| Compound | Symmetry | Case | Theory | Remark | Cleavage energy E_cl [J m-2] |
|---|---|---|---|---|---|
| BN | P-6m2, no. 187 | sheet, 1-layer | rev-vdW-DF2 | - | 0.35 |
| MnBi2Te4 | R-3m | sheet, 1 layer | PET-OMat-S+D3(BJ) (machine-learned potential) | - | 0.41 |
| SnPbS2 | Amm2, no. 38 | sheet, 3-layer | DFT-LDA | - | 0.50 |
| BiSbSeTe2 | R3m | sheet, 2 layers | SevenNet-l3i5+D3(BJ) (machine-learned potential) | - | 0.42 |
| ordered SnSe0.5S1.5 | P-3m1, no. 164 | sheet, 2-layer | PBE+D3(BJ) | - | 0.36 |
| β-PbO | Pbcm, no. 57 | sheet, 1-layer | r2SCAN+D3(BJ) | - | 0.34 |
| WMoTe4 | Pmn21 | sheet, 4 layers | DFT-LDA | doubtful: it includes the strain energy of another functional's geometry | 0.15 |
| WSeTe | P63mc, no. 186 | sheet, 4-layer | PET-OMAD-S+D3(BJ) (machine-learned potential) | - | 1.07 |
| Ga2SeS | P3m1 | sheet, 2 layers | MACE-MPA-0+D3(BJ) (machine-learned potential) | - | 0.36 |
| MoSSe | P63mc, no. 186 | sheet, 2-layer | PBE+D3(BJ) | - | 0.61 |
| Bi2Te2Se | R-3m | sheet, 3 layers | DFT-LDA | - | 0.37 |
| ZnSnBr6 | R3 | sheet, 3 layers | PET-OMAD-S+D3(BJ) (machine-learned potential) | - | 0.32 |
| tetragonal SnO | - | sheet, 3-layer | DFT-LDA | - | 0.57 |
| ordered InSe0.5S0.5 | R3m, no. 160 | sheet, 4-layer | PBE+D3(BJ) | - | 0.31 |
| Nb2PdS3Se3 | Cm, no. 8 | sheet, 1-layer | r2SCAN+D3(BJ) | - | 0.44 |
| BiScSe2Te | R3m | sheet, 2 layers | optB88-vdW | - | 0.45 |
| PtSSe | P21/m, no. 11 | sheet, 2-layer | PBE+D3(BJ) | - | 0.64 |
| BiSbTe3 | P21/m, no. 11 | sheet, 2-layer | PBE+D3(BJ) | - | 0.47 |
| HfSe2 | P63/mmc, no. 194 | sheet, 2-layer | PBE+D3(BJ) | - | 0.42 |
| LiSbSe2 | P4/nmm, no. 129 | sheet, 1-layer | MACE-MPA-0+D3(BJ) (machine-learned potential) | - | 0.65 |
| CeZrO2S2 | R3m | sheet, 1 layer | PBE+D3(BJ) | - | 0.39 |
| HfSSe | P3m1, no. 156 | sheet, 2-layer | PET-OMAD-S+D3(BJ) (machine-learned potential) | - | 0.71 |
| ordered Hf0.5Zr0.5Se2 | P21/m, no. 11 | sheet, 2-layer | PBE+D3(BJ) | - | 0.48 |
| BiSb3Te6 | Pm, no. 6 | sheet, 2-layer | PBE+D3(BJ) | - | 0.46 |